Computed values

compound & method & spin-orbit split-off energy Δ_SO (r2SCAN) [eV] & r2SCAN spin splitting at the valence band maximum [meV] & Rashba parameter at the VBM (r2SCAN) [eV Å] & uniaxial share of the spin texture around the valence band maximum, calculated with r2SCAN [%] & r2SCAN overall share of valence-band-edge spins along a single axis [%] \\
\hline
kesterite Cu2ZnSiTe4 & r²SCAN with spin-orbit coupling & 0.552 & 1 & 0.11 & 50 & 50 \\